Computed values

When AlPt12Y3 [P4/mmm] is calculated with r²SCAN, the shear modulus G is 73.4 GPa, the Young's modulus is 196 GPa, the Poisson's ratio σ is 0.33, the density ρ is 16.5 g/cm3, the bulk modulus is 197 GPa and the universal anisotropy index (5G_V/GR + KV/KR − 6) is 0.29.
When BaGeN2 [Cmce] is calculated with r²SCAN, the shear modulus G is 28 GPa and the Young's modulus is 77 GPa.
We ran r²SCAN on AuPd3Fe2 [P4/mmm] and found that its shear modulus G is 48.7 GPa, its Young's modulus is 133 GPa, its Poisson's ratio σ is 0.37, its density ρ is 11.9 g/cm3, its bulk modulus is 172 GPa and its universal anisotropy index (5G_V/GR + KV/KR − 6) is 0.73.
When VLiCs2O4 [Cmc2_1] is calculated with r²SCAN, the shear modulus G is 11.8 GPa, the Young's modulus is 31.6 GPa, the Poisson's ratio σ is 0.34, the density ρ is 4.25 g/cm3, the bulk modulus is 31.8 GPa and the universal anisotropy index (5G_V/GR + KV/KR − 6) is 2.4.
We ran r²SCAN on Cr2CeB6 [Immm] and found that its shear modulus G is 216 GPa, its Young's modulus is 503 GPa, its Poisson's ratio σ is 0.16, its density ρ is 6.19 g/cm3, its bulk modulus is 248 GPa and its universal anisotropy index (5G_V/GR + KV/KR − 6) is 0.14.
When Sn2Pd4MgY [R-3m] is calculated with r²SCAN, the shear modulus G is 35.0 GPa, the Young's modulus is 95.2 GPa, the Poisson's ratio σ is 0.36, the density ρ is 8.89 g/cm3, the bulk modulus is 111 GPa and the universal anisotropy index (5G_V/GR + KV/KR − 6) is 1.0.
When GaAgGeSe4 [I-4] is calculated with r²SCAN+rVV10, the shear modulus G is 16.9 GPa, the Young's modulus is 44.1 GPa, the Poisson's ratio σ is 0.30, the density ρ is 5.29 g/cm3, the bulk modulus is 37.1 GPa and the universal anisotropy index (5G_V/GR + KV/KR − 6) is 1.5. In experiments on GaAgGeSe4 (tetragonal, I-42d), the density is 5.389 g/cm³ (calculated from X-ray cell).
We ran r²SCAN on Al5Mn4 [C2/m] and found that its shear modulus G is 77 GPa and its Young's modulus is 183 GPa.